First-principles data

[DFT (r2SCAN)] BePtHo [Pnma, no. 62] (remark: 4f moments left out): total spin moment per formula unit = 0.00 μB
[DFT (r2SCAN)] RhSrCsO3 [C2/m, no. 12]: total spin moment per formula unit = 0.00 μB
[DFT (PBEsol)] SrV3O8 [C2/m]: total spin moment per formula unit = 1.00 μB
[DFT (PBE)] rock-salt europium telluride: total spin moment per formula unit = 7.0 μB
[DFT (r2SCAN)] ZrCuRbS3 [P21/m, no. 11]: total spin moment per formula unit = 0.00 μB
[r2SCAN+U] Fe9Ti3O16 [C2]: total spin moment per formula unit = 28.0 μB
[DFT (r2SCAN)] Ni9Ti8Ge2 [P-6m2, no. 187]: total spin moment per formula unit = 0.00 μB
[DFT (r2SCAN)] Ga16Co15Hf [Fm-3m, no. 225]: total spin moment per formula unit = 2.00 μB
[r2SCAN+rVV10] HgGeSb2 [I-42d, no. 122]: total spin moment per formula unit = 0.00 μB
[DFT (r2SCAN)] BeBa2H6 [I-42m, no. 121]: total spin moment per formula unit = 0.00 μB
[SOGGA11] MnIn4CuSe8 [R3m, no. 160]: total spin moment per formula unit = 3.99 μB
[r2SCAN+rVV10] ZnNiSc [Pnma, no. 62]: total spin moment per formula unit = 0.00 μB
[DFT (r2SCAN)] OsYO4 [P21/c, no. 14]: total spin moment per formula unit = 0.00 μB
[DFT (r2SCAN)] Ca3ZrTi2B6O18 [P-3, no. 147]: total spin moment per formula unit = 0.00 μB
[DFT (r2SCAN)] Rh2Y4N [P4/mmm, no. 123]: total spin moment per formula unit = 0.00 μB
[PBE+U] BaNi2Si2O8 [P-3m1]: total spin moment per formula unit = 0.00 μB